Calculated properties

| compound | symmetry | method | volume of the unit cell [Å³] | number of formula units Z |
|---|---|---|---|---|
| hexagonal AgNbS2 | P6_3/mmc, hexagonal | r2SCAN+rVV10 | 139.4 | 2 |